Computed values

PET-MAD-S 1.6+D3(BJ) (machine-learned potential) gives Ga6N5P (space group P31m) a conventional cell volume (Z = 1) of 149.8 Å³.
r2SCAN meta-GGA gives FeSi (space group Pnma) a conventional cell volume of 96.24 Å³ and a number of atoms in the cell of 8.
r2SCAN+U+rVV10 predicts that Mg3NiO4 (space group Pm-3m) has a conventional cell volume (8 atoms) of 73.60 Å³ and a volume per atom of 9.200 Å³.
r2SCAN+D3(BJ) predicts that WMo4Se10 (space group Cm) has a conventional cell volume (30 atoms) of 614.5 Å³ and a volume per atom of 20.48 Å³.
PET-MAD-S 1.6 (machine-learned potential) gives Co2NiSi6 (space group P-3m1) a conventional cell volume (Z = 1) of 113.4 Å³.
PET-OMAD-S (machine-learned potential) gives In4PAsN2 (space group P-42m) a conventional cell volume (8 atoms) of 164.9 Å³.
GGA-PBE predicts that Cs2PdC2 (space group P-3m1) has a conventional cell volume of 152.0 Å³, a number of formula units Z of 1 and a volume per atom of 30.40 Å³.
GGA-PBEsol predicts that In2AlN2As (space group Pm) has a conventional cell volume (Z = 2) of 203.1 Å³ and a volume per atom of 16.92 Å³.